When Sr₂GaO₃Br (space group P4/nmm, #129) is calculated with r2SCAN+rVV10, the gallium electric field gradient (Vzz) is 1.14 ×10²¹ V/m², the Ga quadrupolar asymmetry parameter ηQ is 0.00, the size of the Ga NMR quadrupolar coupling CQ is 4.72 MHz, the maximum gallium nuclear quadrupole resonance (NQR) frequency is 2.36 MHz, the bromine electric field gradient (Vzz) is 2.10 ×10²¹ V/m² and the Br quadrupolar asymmetry parameter ηQ is 0.00.